Computed values

## tetragonal Ga$_3$Ni$_4$Ca$_2$Si (P$\bar{4}$m2, #115)
r²SCAN results
magnetisation: 0.029 T
spin polarisation at Fermi level: 4 %

## triclinic Fe$_{10}$O$_9$F$_{11}$ (P1, #1)
r2SCAN+U results
magnetisation: 0.035 T

## Pd14AgSe (Amm2)
r²SCAN results
magnetisation: 0.16 T
spin polarisation at Fermi level: -47 %

## tetragonal CuPt$_2$Ni (I4/mmm, #139)
r²SCAN results
magnetisation: 0.36 T
spin polarisation at Fermi level: -47 %

## triclinic C$_{10}$H$_{10}$Br$_2$Cl$_4$CoN$_2$ (P$\bar{1}$, #2)
r2SCAN+rVV10 results
magnetisation: 0.087 T

## CuRhVS4 (Imma)
r²SCAN results
magnetisation: 0.11 T
spin polarisation at Fermi level: 47 %

## cubic EuBa$_8$B$_6$N$_{12}$ (Pm$\bar{3}$m, #221)
r²SCAN results
magnetisation: 0.16 T

## Rb4CaPu3O8 (R-3m)
r²SCAN results
magnetisation: 0.57 T
spin polarisation at Fermi level: 100 %

## cubic GaNiFe$_6$N$_2$ (Fm$\bar{3}$m, #225)
r²SCAN results
magnetisation: 1.66 T
spin polarisation at Fermi level: -82 %

## hexagonal Ni$_2$YSb (P6$_3$/mmc, #194)
r²SCAN results
magnetisation: 0.060 T
spin polarisation at Fermi level: 24 %

## Y7Ni2S2 (Imm2)
r²SCAN results
magnetisation: 0.065 T
spin polarisation at Fermi level: 30 %

## NiFePa2O8 (I-4)
r2SCAN+U results
magnetisation: 0.16 T

## Y5Bi2Sb2 (Cmce)
r2SCAN+rVV10 results
magnetisation: 0.11 T
spin polarisation at Fermi level: 3 %

## Cu5V2O10 (P21/c)
r²SCAN results
magnetisation: 0.059 T

## orthorhombic FeCrP$_2$ (Pmn2$_1$, #31)
r²SCAN results
magnetisation: 0.75 T
spin polarisation at Fermi level: -40 %

## orthorhombic Zn$_4$Mg$_9$Sc$_{11}$ (Cmmm, #65)
r²SCAN results
magnetisation: 0.002 T
spin polarisation at Fermi level: -7 %

## monoclinic C$_5$H$_{10}$CuO$_6$ (P2$_1$, #4)
r2SCAN+rVV10 results
magnetisation: 0.065 T

## monoclinic Rh$_7$Ga$_5$Ba$_{20}$O$_{44}$ (Pm, #6)
r²SCAN results
magnetisation: 0.11 T
spin polarisation at Fermi level: -100 %

## triclinic C$_8$H$_{14}$CoO$_{12}$ (P$\bar{1}$, #2)
r2SCAN+U+rVV10 results
magnetisation: 0.12 T

## tetragonal Pt$_8$Cr (I4/mmm, #139)
r²SCAN results
magnetisation: 0.20 T
spin polarisation at Fermi level: 37 %

## tetragonal GaRhRuV (P4mm, #99)
r²SCAN results
magnetisation: 0.25 T
spin polarisation at Fermi level: 84 %

## monoclinic VRb$_3$Br$_6$ (P2$_1$/c, #14)
r2SCAN+U+rVV10 results
magnetisation: 0.067 T

## trigonal PtMnCdO$_6$ (P$\bar{3}$1c, #163)
r²SCAN results
magnetisation: 0.11 T
spin polarisation at Fermi level: 98 %

## trigonal PuLiKCl$_6$ (P$\bar{3}$1c, #163)
r2SCAN+U results
magnetisation: 0.17 T